Simulation summary

[HSE06] MoPt3 [#166]: wavenumber of the lowest-lying optical phonon at the Brillouin zone centre (negative if imaginary) = 52.50 cm^-1
[r²SCAN] In6GaAs3Sb4 [#8]: wavenumber of the lowest-lying optical phonon at the Brillouin zone centre (negative if imaginary) = 35.79 cm^-1
[r2SCAN+D3(BJ)] Zr2PbGeS6Se2 [#8], +1% biaxial strain in the (100) plane: wavenumber of the lowest-lying optical phonon at the Brillouin zone centre (negative if imaginary) = 30.27 cm^-1
[r²SCAN] wurtzite AlP [#186], +0.8% biaxial strain in the (0001) plane: wavenumber of the lowest-lying optical phonon at the Brillouin zone centre (negative if imaginary) = 112.9 cm^-1, Tr(κL)/3 at 300 K = 95.78 W/m·K, lattice thermal conductivity perpendicular to the c axis at 300 K = 98.24 W/m·K, lattice contribution to the c-axis thermal conductivity at 300 K = 90.88 W/m·K, mean phonon thermal conductivity κph at 300 K, excluding phonon-isotope scattering = 95.78 W/m·K [experiment: unstrained AlP (zincblende, F-43m): thermal conductivity = 90 W/(m K) (298 K)]